First-principles data

Compound, Symmetry, Functional, Result
HfZrNbN2, "R3m, No. 160", PBEsol, "unit cell volume (hexagonal axes, 15 atoms) 198.5 Å³; volume per atom 13.23 Å³"
Pt6InSb, Fm-3m, r2SCAN, volume of the unit cell 522.9 Å³; number of formula units Z 4
Mg2TiIr2, "I4/mmm, No. 139", r2SCAN, volume of the conventional unit cell (10 atoms) 159.2 Å³
K2NiF4-type Sr2TiO4, -, LAK, cell volume V (Z = 2) 195.5 Å³
IrSCl, "P6_3mc, No. 186", r²SCAN+rVV10, volume of the conventional unit cell 116.0 Å³; number of atoms in the cell 6; volume per atom 19.34 Å³
Cu4AuSc5O10, R-3m, HSE06, cell volume V (hexagonal axes) 779.4 Å³; number of atoms in the cell 60
Zr2NbPd, "P4/mmm, No. 123", PBEsol, unit-cell volume (Z = 1) 74.87 Å³
Hf2InB2, "P-6m2, No. 187", r2SCAN, volume of the conventional unit cell (Z = 1) 73.70 Å³